Computed values

[r²SCAN] Hf2Ni9Sn in P4/mmm: imaginary dielectric function ε_2 (interband only) at 3 eV = 17, imaginary dielectric function ε_2 (interband only) at 5 eV = 8.5
[r2SCAN+rVV10] xenon(111) [Fm-3m]/SrMg2As2(0001) [P-3m1] interface, coincidence cell 3: ideal work of separation (W_sep) = 0.150 J/m2, shortest interatomic distance across the interface = 3.50 Å, interface dipole = -0.376 eV
[r2SCAN+rVV10] tetragonal Pr4SnBi2(001) surface in I-42d: surface energy per unit area = 0.99 J/m2
[r2SCAN+U] cubic MgCoCr4O8 in F-43m, temperature: 600 K: median free path ℓ of the phonons that carry heat = 100 nm, median group velocity of heat-carrying phonons = 4.1 km/s, median lifetime of heat-carrying phonons = 19 ps
[r²SCAN] orthorhombic Sr3Cu4Si4 in Immm: shear modulus = 41.6 GPa, Young's modulus = 105 GPa, Poisson's ratio = 0.26, D_calc = 4.77 g cm⁻³, bulk modulus −V(∂P/∂V) = 73.2 GPa, universal anisotropy factor A_U = 0.10
[r²SCAN] tetragonal VWMo2 in P4/mmm: V_zz(V) = 0.17 ×10²¹ V/m², EFG asymmetry parameter η at the V site = 0.00, magnitude of C_Q(V) = 0.210 MHz, maximum vanadium nuclear quadrupole resonance (NQR) frequency = 0.045 MHz, V_zz(W) = -1.12 ×10²¹ V/m², EFG asymmetry parameter η at the W site = 0.00
[PBEsol] trigonal Zr4Ga2CN in P-3m1 (remark: doubtful: the average over energy may be far from the value at the Fermi level itself, and can even change the other way): DOS within ~0.2 eV of E_F = 0.341 states/eV per atom
[HSE06] weberite-type Y3TaO7 in C2221, Fe_Ta: (1+/0) defect level above the top of the valence band = 0.52 eV, (1+/0) defect level below the bottom of the conduction band = 4.63 eV, (0/1-) defect level above the top of the valence band = 0.88 eV, (0/1-) defect level below the bottom of the conduction band = 4.27 eV, (1-/2-) defect level above the top of the valence band = 1.41 eV, (1-/2-) defect level below the bottom of the conduction band = 3.74 eV
[PBEsol] orthorhombic Ca3SnF2 in Cmcm, under biaxial strain of +1.6% in the (001) plane (remark: without LO-TO splitting): top zone-centre optical mode = 399 cm-1
[r2SCAN+rVV10 with HSE06 band edges] praseodymium oxyselenide (0001) [P-3m1]/lead fluorobromide (001) [P4/nmm] interface (remark: 4f levels left out): VBO (film relative to the substrate) = 2.73 eV
[r²SCAN] hexagonal GdMgAg in P-62m: formation energy from the elements = -0.25 eV atom⁻¹
[rigid-ion Morse (force field)] MgZnO2 in R3m, -4.5% uniaxial strain along [11-20]: energy difference ΔE with respect to the unstrained lattice = 8.095 meV per atom, σ_uniaxial (tensile > 0) = -5.125 GPa
[r2SCAN+rVV10] monoclinic Ba2Ag2TeSe2 in C2/m: V_zz(Ag) = 12.4 ×10²¹ V/m², EFG asymmetry parameter η at the Ag site = 0.49, V_zz(Ba) = -3.81 ×10²¹ V/m², EFG asymmetry parameter η at the Ba site = 0.28, magnitude of C_Q(Ba) = 21.8 MHz, maximum barium nuclear quadrupole resonance (NQR) frequency = 11.0 MHz
[r2SCAN+rVV10] Fr2HgPoS in P21/m: volume = 44.9 Å³/atom
[r²SCAN] orthorhombic Ti2Zn5Al in Pbam: plasma frequency ω_p = 3.91 eV, Fermi velocity v_F (rms) = 4.21 ×10⁵ m/s, bulk resistivity × electron mean free path = 15.3 ×10⁻¹⁶ Ω m², minimum plasma frequency = 3.70 eV, maximum plasma frequency = 4.11 eV, electrical resistivity times electron mean free path (ρ·λ) for transport along the best axis = 13.6 ×10⁻¹⁶ Ω m²
[r²SCAN] orthorhombic yttrium scandate (YScO3) in Ibca, temperature: 600 K: frequency below which phonons contribute 50% of κ_L = 68 cm-1, frequency below which phonons contribute 90% of κ_L = 163 cm-1
[r2SCAN+rVV10] gold(111) [Fm-3m]/yttrium tantalate (010) [P2/c] interface (remark: this method failed a lab check: work of separation): ideal work of separation (W_sep) = 0.516 J/m2
[r2SCAN+rVV10] orthorhombic copper(II) chloride (CuCl2) in Pnnm: magnetic moment = 0.00 μB/atom
[r2SCAN+rVV10 shifted to the HSE06 gap] triclinic Bi2AlSe2BrCl4 in P-1: calculated excess of the optical onset over the energy gap = 0.52 eV, direct absorption edge (α = 10 μm⁻¹) = 3.07 eV, absorption coefficient at 589 nm from direct transitions = 0.00 per μm, ideal solar cell efficiency for a 0.5 μm thick absorber with direct absorption only = 10.9 %
[r2SCAN+rVV10 with HSE06 band edges] Ca3AsN(100) [Pnma]/barium titanate (110) [P4mm] interface: VBO (film relative to the substrate) = 3.06 eV, CBO (film relative to the substrate) = 1.40 eV
[r2SCAN + spin-orbit coupling] monoclinic TiNi4Ir in C2/m: magnetocrystalline anisotropy K = 0.41 MJ/m³, magnetic anisotropy energy (MAE) = 0.060 meV per magnetic atom, spin-only magnetisation = 0.11 T
[r2SCAN+rVV10] silica(01-11) [P3221]/dicalcium silicate (100) [Pnma] interface: shortest interatomic distance across the interface = 1.64 Å
[HSE06 + spin-orbit coupling] Mg6SiO8 in Fm-3m, holes: thermopower at 300 K for a doping level of 1e+18 cm⁻³ = 802 μV K⁻¹, thermopower at 300 K for a doping level of 1e+19 cm⁻³ = 603 μV K⁻¹, thermopower at 300 K for a doping level of 1e+20 cm⁻³ = 405 μV K⁻¹, thermopower at 300 K for a doping level of 1e+21 cm⁻³ = 210 μV K⁻¹
[HSE06] BaSrZn2Sn2 in P-3m1: calculated E_gap with SO coupling = 0.00 eV